Calculated properties

DD-RSH-CAM run on NbS3 (P21/c), point defect P_S, 4e Wyckoff site, (x, y, z) = (0.13, 0.07, 0.92) finished: trap level Et − Ev (+1/0) = 0.46 eV, donor ionization energy (+1/0) = 0.66 eV, acceptor ionization energy (0/−1) = 0.94 eV, trap depth Ec − Et (0/−1) = 0.18 eV